Computed values

Compound	Space group	Case	Method	Result
CsAlSiO$_4$	F-43m, #216	temperature: 300	self-consistent phonons (a learned potential corrected by r2SCAN, on DFT's structure as the potential relaxed it when warm)	vibrational free energy at 300 K by SCPH in a potential corrected to r2SCAN 52.9 meV per atom; vibrational entropy at 300 K by SCPH in a potential corrected to r2SCAN 135.8 J/(mol K); temperature from which it is stable by SCPH in a potential corrected to r2SCAN 0.0 K
CaLaO2I	Cmcm	temperature: 300	self-consistent phonons (a learned potential corrected by r2SCAN, on DFT's structure as the potential relaxed it when warm)	vibrational free energy at 300 K by SCPH in a potential corrected to r2SCAN -8.7 meV per atom; vibrational entropy at 300 K by SCPH in a potential corrected to r2SCAN 156.5 J/(mol K)
cubic Cs$_3$Sb	-	temperature: 300	self-consistent phonons (a learned potential corrected by r2SCAN+rVV10, on DFT's structure as the potential relaxed it when warm)	vibrational free energy at 300 K by SCPH in a potential corrected to r2SCAN -115.7 meV per atom; vibrational entropy at 300 K by SCPH in a potential corrected to r2SCAN 245.2 J/(mol K)
LaMgGeH	P-6m2, #187	temperature: 300	self-consistent phonons (a learned potential corrected by r2SCAN, on DFT's structure as the potential relaxed it when warm)	vibrational free energy at 300 K by SCPH in a potential corrected to r2SCAN 18.5 meV per atom; vibrational entropy at 300 K by SCPH in a potential corrected to r2SCAN 105.2 J/(mol K); temperature from which it is stable by SCPH in a potential corrected to r2SCAN 0.0 K
Ba$_3$TaCuAs$_4$	P2$_1$2$_1$2$_1$, #19	temperature: 300	self-consistent phonons (a learned potential corrected by r2SCAN, on DFT's structure as the potential relaxed it when warm)	vibrational free energy at 300 K by SCPH in a potential corrected to r2SCAN -51.7 meV per atom; vibrational entropy at 300 K by SCPH in a potential corrected to r2SCAN 382.5 J/(mol K); temperature from which it is stable by SCPH in a potential corrected to r2SCAN 0.0 K; anharmonicity σ, without zero-point motion, at 300 K by SCPH in a potential corrected to r2SCAN 0.23
Sn$_2$TeI$_2$	R-3m, #166	temperature: 300	self-consistent phonons (a learned potential corrected by r2SCAN+rVV10, on DFT's structure as the potential relaxed it when warm)	vibrational free energy at 300 K by SCPH in a potential corrected to r2SCAN -86.6 meV per atom; vibrational entropy at 300 K by SCPH in a potential corrected to r2SCAN 264.5 J/(mol K); temperature from which it is stable by SCPH in a potential corrected to r2SCAN 0.0 K
CuScTe2	P3m1	temperature: 300	self-consistent phonons (a learned potential corrected by r2SCAN, on DFT's structure as the potential relaxed it when warm)	vibrational free energy at 300 K by SCPH in a potential corrected to r2SCAN -46.3 meV per atom; vibrational entropy at 300 K by SCPH in a potential corrected to r2SCAN 162.8 J/(mol K); temperature from which it is stable by SCPH in a potential corrected to r2SCAN 0.0 K; anharmonicity σ, without zero-point motion, at 300 K by SCPH in a potential corrected to r2SCAN 0.30
K$_2$TlAsS$_3$	Cm, #8	temperature: 300	self-consistent phonons (a learned potential corrected by r2SCAN+rVV10, on DFT's structure as the potential relaxed it when warm)	vibrational free energy at 300 K by SCPH in a potential corrected to r2SCAN -40.7 meV per atom; vibrational entropy at 300 K by SCPH in a potential corrected to r2SCAN 276.5 J/(mol K); temperature from which it is stable by SCPH in a potential corrected to r2SCAN 0.0 K
BaAlGeH	P3m1, #156	temperature: 300	self-consistent phonons (a learned potential corrected by r2SCAN, on DFT's structure as the potential relaxed it when warm)	vibrational free energy at 300 K by SCPH in a potential corrected to r2SCAN 26.1 meV per atom; vibrational entropy at 300 K by SCPH in a potential corrected to r2SCAN 108.4 J/(mol K); temperature from which it is stable by SCPH in a potential corrected to r2SCAN 0.0 K
CsAl$_2$OF$_5$	I-4m2, #119	temperature: 300	self-consistent phonons (a learned potential corrected by r2SCAN, on DFT's structure as the potential relaxed it when warm)	vibrational free energy at 300 K by SCPH in a potential corrected to r2SCAN 34.0 meV per atom; vibrational entropy at 300 K by SCPH in a potential corrected to r2SCAN 185.4 J/(mol K); temperature from which it is stable by SCPH in a potential corrected to r2SCAN 0.0 K